Computed values

ordered Hf₀.₅Ti₀.₅O₂ in P2₁2₁2, aluminum interstitial (Alᵢ) | r2SCAN, against HSE06's band edges | distance of the deepest charge transition level from the closer band edge: 0.72 eV
α-SnWO₄, silver interstitial (Agᵢ) | r2SCAN, against HSE06's band edges | distance of the deepest charge transition level from the closer band edge: 0.46 eV
InGa₂Te₃ in C2/m, cadmium-for-indium substitution (Cd_In) | r2SCAN+rVV10, against HSE06's band edges | distance of the deepest charge transition level from the closer band edge: 0.25 eV | acceptor energy level EA measured from the top of the valence band: 0.25 eV | classical energy barrier to non-radiative capture at the defect: 2.29 eV | acceptor-related photoluminescence band maximum ħω_max: 1.20 eV